{"compound": "LiVP2O7", "space_group": "P21", "system": "at 300 K", "method": "r2SCAN+U", "lattice heat conductivity [W/m-K]": 5.4, "isotopically pure κph [W/m-K]": 5.4, "lattice thermal conductivity κL for 100 nm grains [W/m-K]": 3.4, "lattice thermal diffusivity [mm²/s]": 2.4, "volumetric heat capacity at constant volume [MJ/(m³ K)]": 2.23, "heat-capacity-weighted mean anharmonic linewidth relative to frequency (%)": 1.6}